Formula	Space group	Case	Method	Remark	Result
CuGdBaTe₃	Cmcm	-	r2SCAN+rVV10	-	theoretical direct band gap 1.10 eV
InNi₅CsSe₂	P4/mmm	-	DFT-PBE	-	magnetization M 0.00 μ_B/atom
Nb₂TiUO₁₀	Fddd	-	DFT (r2SCAN)	-	electronic dielectric constant 4.99; frequency of the lowest Γ-point optical mode 50 1/cm; highest zone-centre vibrational frequency including the LO shift 1014 1/cm; average frequency of the IR-active modes 164 1/cm
CoMnSi	P6̄2m	transition: Curie	PBE linear response, mean field	-	TC^MFA (linear response) 1063 K
Rb₆Po₂S	P6̄2m	-	r2SCAN+rVV10	-	ΔEf -1.11 eV per atom
antifluorite sodium oxide	-	-	DFT-PBE	doubtful	harmonic mean of the directional hole effective masses 4.854 m_e
CoCuKSe₂	Cccm	-	DFT-PBE	-	ΔEf -0.49 eV per atom
BiCuPt	F4̄3m	-	r2SCAN+rVV10	-	flat-surface absorptance averaged over the solar spectrum 37 %